DFT results

Formula & Symmetry & Case & Functional & Remark & Result \\
\hline
monoclinic Ni₂SbTe₃ & C2/m, #12 & - & r²SCAN & - & electrons per atom (filled shells, Te 5s) 1.9; band centre from the Fermi level (filled shells, Te 5s) -11.87 eV; electrons per atom (filled shells, Te 5p) 4.2; band centre from the Fermi level (filled shells, Te 5p) -3.68 eV \\
hexagonal ordered Rb₀.₅Cs₀.₅ScS₂ & P6̄m2, #187 & - & HLE17 & - & hole mass (harmonic mean over directions) 0.755 m_e \\
orthorhombic Zr₃CuO & Cmcm, #63 & dilute limit of Sb doping & r²SCAN & it replaces Cu & heat of solution at saturation 0.68 eV; change of volume 9.9 Å³ per solute atom \\
monoclinic K₂Hg₂TeO₆ & C2/m, #12 & - & r²SCAN & - & hole mass (along b) 2.5 m_e; hole mass (at 7° from a) 8.3 m_e; hole mass (at 7° from the normal to the ab plane) 40 m_e \\
amorphous HfO2 & - & C on O's site, mean over sites & HSE & this method missed its lab check; a learned potential made the glass; only 3 of 6 sites gave a value & vertical level above valence band (charge +2 to +1) 4.33 eV; vertical level below conduction band (charge +2 to +1) 1.26 eV \\
Zn2C & P63/mmc & on the lattice of Al2C & PBEsol+D3(BJ) & - & density of states within about 0.2 eV of the Fermi level 0.464 states/eV per atom \\
monoclinic ordered Cs₀.₂K₀.₄Rb₀.₄F & C2/m, #12 & -3% uniaxial strain along [001], other dimensions held & r²SCAN & - & lowest optical phonon at the zone centre (negative if imaginary) 51.87 cm⁻¹; mean electronic relative permittivity 2.094; long-wavelength refractive index (mean over directions) 1.447 \\
triclinic Ag₃Mg(AsO₄)₂ & P1, #1 & - & r²SCAN & - & energy above hull 112 meV/atom; cohesive energy 3.90 eV/atom; density 5.01 g/cm³ \\
tetragonal Mg₇Ga & I4/mmm, #139 & - & r²SCAN & - & electrons per atom (filled shells, Ga 4s) 1.7; band centre from the Fermi level (filled shells, Ga 4s) -6.11 eV; electrons per atom (filled shells, Ga 4p) 3.7; band centre from the Fermi level (filled shells, Ga 4p) -2.47 eV \\
tetragonal ordered Ba₀.₇₅Sr₀.₂₅Zn & P4/mmm, #123 & - & r²SCAN & - & computed band gap 0.0 eV \\
orthorhombic FeAs₄ & C222₁, #20 & - & r²SCAN & - & elastic constant (C11) 267 GPa; elastic constant (C12) 69.1 GPa; elastic constant (C13) 34.1 GPa; elastic constant (C22) 219 GPa; elastic constant (C23) 30.2 GPa; elastic constant (C33) 250 GPa \\
tetragonal BaZnAsF & P4/nmm, #129 & - & r²SCAN & - & quadrupole coupling size (Zn) 1.24 MHz; highest NQR line (Zn) 0.372 MHz; field gradient Vzz (As) -2.26 ×10²¹ V/m²; field gradient's asymmetry (As) 0.00; quadrupole coupling size (As) 17.0 MHz; highest NQR line (As) 8.48 MHz \\